Calculated properties

| Formula | Symmetry | Functional | Width of the hyperbolic region [eV] | Mean imaginary part of the interband dielectric function from 800 to 2500 nm |
|---|---|---|---|---|
| Rh₄Zn₃Al | P4/mmm, No. 123 | r2SCAN | 0.00 | 16 |
| Sr₂In₇ | P3̄m1, No. 164 | r2SCAN | 0.00 | 52 |
| LaAgAu4Ga2 | R-3m | r2SCAN | 0.00 | 48 |
| TbNi₁₀Si₂ | P4/nmm, No. 129 | r2SCAN | 0.00 | 49 |
| Sc₃Pd₄Zn₄ | Immm, No. 71 | r2SCAN | 0.00 | 55 |
| SrLaPdAg | Amm2, No. 38 | r2SCAN | 0.00 | 26 |
| Ca₂MgPd₃Al₄ | P4̄m2, No. 115 | r2SCAN | 0.00 | 39 |
| Ba₆MgZn₅ | Cmmm, No. 65 | r2SCAN | 0.00 | 23 |
| Sc2MgRh3 | P4/mmm | r2SCAN | 0.00 | 37 |
| PdIrTe₆ | R3̄, No. 148 | r²SCAN+rVV10 | 0.00 | 47 |
| PtAuZn2 | P4/mmm | r2SCAN | 0.00 | 34 |
| CaAuZnGa₂ | Imm2, No. 44 | r2SCAN | 0.00 | 21 |
| Zn₅Ga₈Al | I4̄, No. 82 | r2SCAN | 0.00 | 107 |
| Sc₆PdAu₅ | Cmmm, No. 65 | r2SCAN | 0.00 | 18 |
| LaCuAsO | P4/nmm, No. 129 | r2SCAN | 0.71 | 3.5 |
| CaLaCu₂Si₂ | P3̄m1, No. 164 | r2SCAN | 0.00 | 29 |
| PtZn2 | Cmcm | r2SCAN | 0.00 | 27 |
| Ba₂Pt₄Sn₃As | P4̄m2, No. 115 | r2SCAN | 0.00 | 36 |
| La₅IrAg₂ | Pbam, No. 55 | r2SCAN | 0.00 | 44 |
| Mg₃Ag₁₃ | P4mm, No. 99 | r2SCAN | 0.00 | 30 |
| Ca₃Pt₆SiB₂ | R3̄m, No. 166 | r2SCAN | 0.00 | 36 |
| Mg₈Pt₂Ge | Immm, No. 71 | r2SCAN | 0.00 | 35 |
| CuAuIn | Imma | r2SCAN | 0.00 | 45 |
| Ca3Ni2Sn7 | Cmmm | r2SCAN | 0.00 | 34 |